Simulation summary

compound, symmetry, case, functional, remark, result
Ba2Ag3Te4, Cmce, -, HSE06, -, calculated fundamental gap including spin–orbit effects 0.00 eV
zinc-blende ZnSe, F-43m, Cl on Se's site next to Cl on Se's site, HSE06, the host may rearrange around Cl_Se–Cl_Se(0), E(+2/0) - E_VBM 2.04 eV; E_CBM - E(+2/0) 0.37 eV
AgSnF5, C2/c, (010) surface, r2SCAN, -, surface energy γ 0.25 J/m²
hexagonal CoMnP, "P-62m, #189", on the lattice of MnRhP, optB88-vdW, -, density of states N(E) averaged over approximately EF ± 0.2 eV 0.642 states/eV per atom; spin polarisation in the vicinity of the Fermi level -51.85 %; highest spin moment of any atom 3.191 Bohr magnetons
rhombohedral Ba3O8V2, "R-3m, #166", -, PBEsol, -, energy at which optical absorption first reaches 10 per micrometre 3.951 eV; reflectance R at λ = 589 nm 15.08 %; real part of the complex refractive index at 589 nm 2.270; extinction coefficient κ (λ = 589 nm) 0.000; real part of the complex refractive index at 193 nm 2.489; extinction coefficient κ (λ = 193 nm) 1.097
orthorhombic Al4Rh3Ru, "Pmmm, #47", -, r2SCAN, -, unscreened free-electron (Drude) plasma energy 4.88 eV; lowest bare plasma energy over all polarisations 4.80 eV; lowest plasmon energy 19.92 eV; solar absorptance at zero transmittance 47 %; luminous transmittance T_lum for a 10 nm thin film 30 %; spectral width of the indefinite-permittivity range 0.00 eV
Rh4Zn3Ge, I4/mmm, -, r2SCAN, -, Fermi-level density of states 0.28 per eV per atom
K2Cd2(SO4)3, P212121, -, r²SCAN shifted to the HSE06 gap, -, n(0) 1.61; electronic contribution to the dielectric constant 2.59; real part of the complex refractive index at 589 nm 1.62; Δn(λ → ∞) 0.002; 589 nm birefringence 0.002; Vd 72
monoclinic CGe4Sn, "Cm, #8", "Ge-site In (In_Ge) (next to 1 C), 6.25% In", HSE06, -, density of states N(E) averaged over approximately EF ± 0.4 eV 0.092 states/eV per atom
orthorhombic IrLa2Mg4Rh, "Amm2, #38", -, r2SCAN, -, incompressibility 62 GPa
trigonal MgO9Sb2Sr3, "P-3m1, #164", positive charge carriers (holes), HSE06+SOC, -, thermopower at room temperature for a doping level of 1e+18 cm⁻³ 695 μV/K; thermopower at room temperature for a doping level of 1e+19 cm⁻³ 498 μV/K; thermopower at room temperature for a doping level of 1e+20 cm⁻³ 308 μV/K; thermopower at room temperature for a doping level of 1e+21 cm⁻³ 141 μV/K
tetragonal Pd2SrY, "P4/mmm, #123", -, r2SCAN, -, reflectivity (450 nm) 40 %; reflectivity (550 nm) 57 %; reflectivity (633 nm) 59 %; reflectivity (650 nm) 59 %
Fe5Sn, C2/m, spins ferromagnetic, PBEsol, -, density of states N(E) averaged over approximately EF ± 0.2 eV 0.702 states/eV per atom; spin polarisation in the vicinity of the Fermi level -17.73 %; highest spin moment of any atom 2.395 Bohr magnetons
CsAgBaBr4, P21/m, -, r²SCAN+rVV10, -, mean Bader charge on cesium atoms 0.86 e; mean Bader charge on silver atoms 0.39 e; mean Bader charge on barium atoms 1.56 e; mean Bader charge on bromine atoms -0.70 e
orthorhombic BaP2Pd5, "Immm, #71", -, r2SCAN, -, "real part of the dielectric function at 633 nm 3.8; optical dielectric constant (imaginary part, 633 nm) 11"
RhNb4S8, P63/mmc, -, r2SCAN, -, "ħω_p 1.74 eV; vF,rms 2.50 ×10⁵ m/s; product of resistivity and mean free path 43.8 ×10⁻¹⁶ Ω m²; lowest free-carrier plasma energy 1.55 eV; maximum plasma energy ħω_p 1.82 eV; electrical resistivity times electron mean free path (ρ·λ) for transport along the best axis 39.1 ×10⁻¹⁶ Ω m²"